Calculated properties

compound & space group & functional & remark & enthalpy of formation [eV per atom] \\
\hline
malayaite (CaSnSiO5) & - & r2SCANh & - & -2.77 \\
La3Ni2In4 & C2/m, no. 12 & r²SCAN & - & -0.52 \\
SrPdZnGa2 & I-4m2, no. 119 & r²SCAN & - & -0.56 \\
Y4CPb2 & I4/mmm, no. 139 & LAK & doubtful: it includes the strain energy of another functional's geometry & -0.67 \\
TbB12 & Fm-3m, no. 225 & r²SCAN & - & -0.27 \\
quaternary Heusler CrFeCoGe & F-43m, no. 216 & GGA-PBEsol & - & -0.11 \\
Na2Zn2SiS5 & P21, no. 4 & r²SCAN & - & -1.06 \\
CsAgTe & Pmma, no. 51 & r2SCAN+rVV10 & - & -0.73 \\